DFT results

crystal, space group, functional, remark, result
TaAlBaO5, C2/c, r²SCAN, -, unit cell volume 451.2 Å³; number of atoms in the cell 32
PdCo2Pt, P4mm, r²SCAN, doubtful: it relaxed to a cell whose proportions differ from the given one's by over 8%, unit cell volume 52.69 Å³; number of formula units Z 1
Al2GaP2As, I-4m2, PET-MAD-S 1.6 (machine-learned potential), -, unit cell volume 254.4 Å³; number of formula units Z 2
MoAlB MAB phase, Cmcm, r2SCAN+rVV10, -, unit cell volume (Z = 4) 138.0 Å³
VAsH, Cmmm, PBEsol, not the ground state, unit cell volume 142.6 Å³; number of atoms in the cell 12
KRbSe, Pnma, HSE06, -, unit cell volume (12 atoms) 439.2 Å³; volume per atom 36.60 Å³
W2Hf3C5, R-3m, PET-OMat-S (machine-learned potential), -, unit cell volume (hexagonal axes) 349.5 Å³; number of formula units Z 3; volume per atom 11.65 Å³
Mg2CdCaS4, Cm, PBE, -, unit cell volume 421.7 Å³; number of formula units Z 2; volume per atom 26.35 Å³
GeBiSb3S7, P3m1, rev-vdW-DF2, -, unit cell volume 287.4 Å³; number of formula units Z 1
Li8OF3, R-3m, PBE, -, unit cell volume (hexagonal axes) 455.8 Å³; number of atoms in the cell 36
Bi4Au3Pr3, I-43d, r2SCAN+rVV10, -, unit cell volume 1080 Å³; number of atoms in the cell 40
Al2SeS, R3m, PBE+D3(BJ), -, "unit cell volume (hexagonal axes, 12 atoms) 274.6 Å³"
TiAlMo5, Fmm2, EAM (force field), -, unit cell volume (Z = 4) 453.9 Å³; volume per atom 16.21 Å³
TiNbAl4, P2, PBE, -, unit cell volume (Z = 3) 302.9 Å³
CaSO4, I4_1/amd, r²SCAN, -, unit cell volume (24 atoms) 296.9 Å³
Np3CdTl2O12, C2/m, r2SCAN+U, -, unit cell volume (Z = 2) 675.4 Å³